| Crystal | Symmetry | Method | Result |
|---|---|---|---|
| cubic Ag$_5$Ba | F$\bar{4}$3m, #216 | DFT-r2SCAN | mean Ba Bader volume 24.1 Å^3; mean Ag Bader volume 21.5 Å^3 |
| monoclinic C$_{12}$H$_{14}$Cl$_2$N$_4$Pd$_2$ | P2$_1$/c, #14 | r2SCAN+rVV10 | mean Pd Bader volume 18.9 Å^3; mean C Bader volume 10.3 Å^3; mean N Bader volume 12.0 Å^3; mean H Bader volume 5.0 Å^3; mean Cl Bader volume 31.4 Å^3 |
| orthorhombic AlCo$_5$Y$_{12}$ | Immm, #71 | DFT-r2SCAN | mean Y Bader volume 20.6 Å^3; mean Co Bader volume 28.1 Å^3; mean Al Bader volume 44.2 Å^3 |
| tetragonal Ir$_2$SnTi | I4/mmm, #139 | DFT-r2SCAN | mean Ir Bader volume 19.5 Å^3; mean Ti Bader volume 9.2 Å^3; mean Sn Bader volume 14.7 Å^3 |
| orthorhombic Cu$_3$Sr$_3$Zn$_2$ | Cmcm, #63 | DFT-r2SCAN | mean Sr Bader volume 21.5 Å^3; mean Cu Bader volume 27.7 Å^3; mean Zn Bader volume 25.5 Å^3 |
| tetragonal Au$_3$CuSc$_2$ | P4mm, #99 | DFT-r2SCAN | mean Sc Bader volume 10.3 Å^3; mean Cu Bader volume 15.7 Å^3; mean Au Bader volume 22.9 Å^3 |
| monoclinic C$_{10}$H$_{16}$CoN$_2$O$_4$S$_4$ | P2$_1$/c, #14 | r2SCAN+rVV10 | mean N Bader volume 9.4 Å^3; mean H Bader volume 5.9 Å^3; mean Co Bader volume 9.6 Å^3; mean C Bader volume 10.0 Å^3; mean O Bader volume 13.4 Å^3; mean S Bader volume 26.6 Å^3 |
| monoclinic Co$_2$Ga$_4$Sc$_3$ | C2/m, #12 | DFT-r2SCAN | mean Sc Bader volume 11.7 Å^3; mean Co Bader volume 16.7 Å^3; mean Ga Bader volume 20.9 Å^3 |